crystal & space group & system & theory & remark & result \\
\hline
CsZnPO4 & Pna21 & - & r2SCAN & - & NLO coefficient d_powder 0.74 pm/V; maximum SHG coefficient d for parallel pump and harmonic polarizations 1.07 pm/V; Miller's delta 0.182 pm/V \\
scandium indium titanium sulfide (Sc2In3Ti6S16) & R3m & (10-14) facet & r2SCAN & - & surface formation energy 0.39 J/m² \\
barium strontium copper germanide (BaSrCuGe) & R3m & - & r2SCAN+rVV10 & - & ρλ along the worst axis 73.5 ×10⁻¹⁶ Ω m² \\
Sn3Se2Te4 & P-3m1 & on the lattice of Zr3Se2Te4 & r2SCAN+D3(BJ) & - & lowest zone-center optical phonon frequency (negative if imaginary) 17.85 cm⁻¹ \\
Al2Ag2SeS3 & C2 & - & HSE06 & - & calculated bandgap 2.96 eV \\
half-Heusler BiPtHo & - & - & r2SCAN & - & real part of the dielectric function at 633 nm 18; ε2 at 633 nm 19 \\
TaHfSrKN4 & P2/m & - & r2SCAN & - & calculated bandgap 1.16 eV \\
bcc SF6 & - & at 4 GPa & G0W0+BSE & - & ground-state direct-exciton binding energy 4.251 eV; spectral position of the lowest-energy bright exciton 10.84 eV; n_BSE(589 nm) 1.361 \\
CaRh2Al3 intermetallic & Cmcm & - & r2SCAN & - & reflectivity for light of wavelength 450 nm 39 %; reflectivity for light of wavelength 550 nm 54 %; reflectivity for light of wavelength 633 nm 58 %; reflectivity for light of wavelength 650 nm 58 % \\
lead selenide (PbSe) & Cmcm & p-type transport & r2SCAN+SOC & The undoped crystal's own electrons and holes change the coefficient by 10 μV/K or more up to 10¹⁹ per cm³ at 900 K, and the second set's often at heavier doping and lower temperature too. Those values hang on the gap, and on giving electrons and holes the same relaxation time. r2SCAN usually makes a gap too narrow. HSE06 gives these bands a gap of 0.88 eV & peak relaxation-time-normalized power factor at 600 K with S at least 100 μV K⁻¹ in absolute value 49 ×10¹⁰ W/(m K² s) \\
SrW4O12 & Im-3m & - & r2SCAN+U & - & Sr 4d partial density of states at the Fermi level per eV per Sr atom 0.012; W 5d partial density of states at the Fermi level per eV per W atom 0.56; O 2p partial density of states at the Fermi level per eV per O atom 0.041 \\
rubidium indium molybdenum oxide (RbInMo2O8) & P-3m1 & - & r2SCAN & - & calculated Eg^dir 4.586 eV \\
Sc2S & P-3m1 & +3.6% uniaxial strain along [1-100], other dimensions held & r2SCAN & - & density of states N(E) averaged over approximately EF ± 0.2 eV 1.043 states/eV per atom; average vF 2.402 10⁵ m/s; ΔE vs. the undeformed cell 11.84 meV per atom; stress along the uniaxial loading direction (positive for tension) 4.819 GPa \\
ZrTi5N4 & C2/m & - & PBEsol, quasi-harmonic to first order & - & mean linear thermal expansivity at 300 K calculated with the PBEsol functional 5.9 ppm/°C; linear thermal expansivity α averaged from 300 K to 1000 K using the PBEsol functional 7.3 ppm/°C; mode-averaged Grüneisen parameter at 300 K calculated with the PBEsol functional 1.33; (∂P/∂T)_V at 300 K from PBEsol 3.67 MPa/K \\
strontium calcium oxide (SrCaO2) & R-3m & +1% biaxial strain in the (0001) plane & rigid-ion Morse (force field) & - & V/N 15.4 Å3/atom \\
Cu5Zn5Ga2 intermetallic & R-3m & - & r2SCAN & - & V/N 13.7 Å3/atom \\
MgPdAl & Pnma & - & r2SCAN & - & heat of formation -0.64 eV atom⁻¹ \\
Sr2MnRhO6 & I4/m & - & r2SCAN+U & - & interband imaginary permittivity ε″ at 3 eV 4.7; interband imaginary permittivity ε″ at 5 eV 3.7 \\
CeNi & Fd-3m & no spin & r2SCAN & - & mass per unit volume 8.68 g/cm^3; cohesive energy Ec 4.40 eV atom⁻¹; Fermi-level density of states 2.306 per eV per atom \\
a-Ti18.5Al17.8O63.7 & - & - & r2SCAN+rVV10 & a learned potential made the glass & dens. 3.67 g/cm^3 \\
BiTeO4 & Cc & - & r2SCAN & - & band center of the strongest IR absorption 326 cm⁻¹; IR intensity of the most intense mode 594 km/mol; infrared intensity sum 6349 km/mol; highest LO frequency of the IR-active modes 749 cm⁻¹ \\
PtNiTeO6 & P42nm & - & r2SCAN+U & - & energy offset ΔE to the next same-spin valence band 0.00 eV \\
SrRhIr2Ga4 intermetallic & R-3m & - & r2SCAN & metallic, and in good metals electrons carry most of the heat & B/G 1.92; longitudinal speed of sound 4.25 km/s; shear wave velocity 2.36 km/s; average speed of sound 2.63 km/s; θD 300 K; theoretical minimum κL 0.73 W m⁻¹ K⁻¹ \\
film of cubic Ta(110) on orthorhombic P2O5(100) & - & - & r2SCAN+rVV10 with HSE06 band edges & this method failed a lab check: a barrier's change between two metals on one substrate & n-type barrier height 0.812 eV; p-type barrier height 6.79 eV \\